* Fe1 P2 Ru1 (space group C2): vdW-DF2 cell volume (Z = 2) 113.0 Å³
* Cu1 Ir1 (space group P4/mmm): PBE unit cell volume (2 atoms) 26.88 Å³
* Ge1 O1 Sn3 (space group Cmcm): r2SCAN volume of the conventional unit cell 423.2 Å³, number of formula units Z 4, volume per atom 21.16 Å³
* F4 O2 Rb2 Te1 (space group I4/m): SevenNet-l3i5 (machine-learned potential) unit cell volume (Z = 2) 374.3 Å³
* Al2 O5 Si1 (space group Cmcm): PBEsol cell volume V 295.9 Å³, number of formula units Z 4
* Cd2Fe(BF4)2F6 (space group P-1): HSEsol cell volume (19 atoms) 258.8 Å³, volume per atom 13.62 Å³
* Br2 Fr2 I1 K1 (space group C2/m): PBEsol unit cell volume (24 atoms) 1132 Å³
* LaPt2Ag2 (space group Fmmm): r2SCAN volume of the unit cell 417.4 Å³, number of formula units Z 4, volume per atom 20.87 Å³
* Mg1 Ni1 Sc1 (space group I4mm): r2SCAN conventional cell volume 107.4 Å³, number of formula units Z 2, volume per atom 17.90 Å³
* Co2Sn3Pb (space group Pn-3m): PBEsol unit-cell volume (12 atoms) 237.3 Å³
* Ge1 In1 (space group F$\bar{4}$3m): AM05 volume of the unit cell 231.6 Å³, number of atoms in the cell 8
* Ge1 Mo1 O5 (space group Cc): r2SCAN+rVV10 conventional cell volume 1519 Å³, number of formula units Z 20
* In3BN4 (space group Cm): PET-MAD-S 1.6 (machine-learned potential) unit cell volume 207.6 Å³, number of atoms in the cell 16, volume per atom 12.97 Å³
* Ag4 Sn1 Te4 (space group I$\bar{4}$2m): r2SCAN unit cell volume (Z = 2) 546.1 Å³
* Ge1 Ir1 Pt1 Si1 (space group Pm): r2SCAN cell volume V 122.4 Å³, number of atoms in the cell 8
* Cd2 Hg2 Se5 Zn1 (space group Imm2): MS-PBEl volume of the conventional unit cell (20 atoms) 565.0 Å³, volume per atom 28.25 Å³
* Al3 Ce1 Ni2 (space group P6/mmm): HSE06 cell volume 99.30 Å³, number of atoms in the cell 6, volume per atom 16.55 Å³
* L10 CoNi: PBEsol cell volume V (Z = 1) 20.72 Å³, volume per atom 10.36 Å³
* Hf3 Sn1 (space group P6$_3$/mmc): vdW-DF3-opt1 unit cell volume (Z = 2) 167.7 Å³
* Cd3 Se3 Te1 Zn1 (space group P3m1): Stillinger-Weber (force field) unit-cell volume 223.0 Å³, number of atoms in the cell 8
* Cd2 Mg4 O7 Zn1 (space group Cm): PBE unit cell volume (Z = 2) 307.1 Å³, volume per atom 10.97 Å³
* MoWRh4Cu2 (space group Cmmm): vdW-DF3-opt1 cell volume (16 atoms) 217.0 Å³
* LiPtGa2 (space group Fm-3m): PBE unit cell volume (16 atoms) 236.7 Å³, volume per atom 14.79 Å³
* Al2 B2 N3 P1 (space group P$\bar{6}$m2): PBE+D3(BJ) cell volume (8 atoms) 102.0 Å³